DFT results

Compound & Symmetry & Method & Result \\
\hline
ZrPd6Al5 & Cmmm & r2SCAN & E$_{hull}$ 69 meV/atom; atomization energy per atom 4.85 eV per atom; total DOS at the Fermi energy 0.35 per eV per atom; unrenormalised electronic heat capacity coefficient 9.8 mJ/(mol K²); density 7.95 g/cm^3 \\
orthorhombic Ni$_{2}$LaGe & Pmma & r2SCAN & E$_{hull}$ 18 meV/atom; atomization energy per atom 4.85 eV per atom; total DOS at the Fermi energy 0.80 per eV per atom; unrenormalised electronic heat capacity coefficient 7.52 mJ/(mol K²); density 7.65 g/cm^3 \\
monoclinic Ga$_{4}$Fe$_{2}$Zr$_{3}$ & C2/m & r2SCAN & E$_{hull}$ 83 meV/atom; atomization energy per atom 4.65 eV per atom; total DOS at the Fermi energy 0.46 per eV per atom; unrenormalised electronic heat capacity coefficient 9.72 mJ/(mol K²); density 7.21 g/cm^3 \\
orthorhombic Fe$_{4}$Hf$_{2}$ScGe$_{4}$ & Immm & r2SCAN & E$_{hull}$ 33 meV/atom; atomization energy per atom 5.09 eV per atom; total DOS at the Fermi energy 0.44 per eV per atom; unrenormalised electronic heat capacity coefficient 11.6 mJ/(mol K²); density 8.93 g/cm^3; SOC-corrected formation energy -0.457 eV per atom \\